First-principles data

[r²SCAN+rVV10] BiPSe4 (C2/c, No. 15): unit cell volume (Z = 4) = 731.3 Å³
[PET-OMat-S (machine-learned potential)] La2PtO4 (I4/mmm): conventional cell volume (14 atoms) = 216.0 Å³
[r²SCANh] Ba8Ca7La8Bi8ZnO48 (C2/m): cell volume V = 2424 Å³, number of formula units Z = 2, volume per atom = 15.15 Å³
[PBE] Sr2ZrPbO6 (Amm2): unit cell volume = 309.9 Å³, number of atoms in the cell = 20, volume per atom = 15.50 Å³
[MEAM (force field)] Pd2V (Immm, No. 71): conventional cell volume (6 atoms) = 86.66 Å³
[PBEsol] Ir3Pd3Ta2Mg4 (P4/mmm, No. 123): cell volume V = 184.1 Å³, number of atoms in the cell = 12
[MACE-MPA-0 (machine-learned potential)] L12 TiAl3 (Pm-3m): conventional cell volume = 62.10 Å³, number of formula units Z = 1
[LDA] Nb2ScLaO8 (C2, No. 5): conventional cell volume (24 atoms) = 284.0 Å³, volume per atom = 11.83 Å³
[PBE] AlCu2Ru (P4/mmm, No. 123): unit cell volume = 52.10 Å³, number of atoms in the cell = 4
[HSE06] Ag3Sr2AsO6 (C2/m, No. 12): unit cell volume = 386.6 Å³, number of formula units Z = 2, volume per atom = 16.11 Å³
[MACE-MPA-0+D3(BJ) (machine-learned potential)] Zn3CdS4 (P-43m, No. 215): unit cell volume = 166.5 Å³, number of formula units Z = 1, volume per atom = 20.81 Å³
[PBEsol] Ga2InSc2N5 (R3m, No. 160): volume of the unit cell (hexagonal axes, 30 atoms) = 323.2 Å³